{"formula": "V₆CoAl", "sg": "No. 200", "xc": "r2SCAN meta-GGA", "mean Bader effective charge Q_B of V [e]": 0.32, "mean Bader effective charge Q_B of Co [e]": -1.56, "mean Bader effective charge Q_B of Al [e]": -0.34}